{"formula": "Rh5CuIn6", "sg": "Pmmn", "xc": "r²SCAN+rVV10", "total magnetic moment [μB per formula unit]": 0.00}
{"formula": "PAt3O4", "sg": "Pbcn", "xc": "r²SCAN+rVV10", "total magnetic moment [μB per formula unit]": 0.00}
{"formula": "Fe4Rh2GaSi", "sg": "P-4m2", "xc": "r2SCAN", "total magnetic moment [μB per formula unit]": 10.63}
{"formula": "CdMnCr4Se8", "sg": "F-43m", "xc": "PBEsol", "total magnetic moment [μB per formula unit]": 17.00}